{"formula": "C8H20N14Ni", "sg": "P-1", "xc": "HSE06 hybrid DFT", "calculated bandgap [eV]": 2.27}
{"formula": "Rb2HgCdBr6", "sg": "C2/m", "xc": "r²SCAN+rVV10", "hole effective mass at 16° from the a* axis [m₀]": 0.76, "hole mass transverse to that direction [m₀]": 1.1}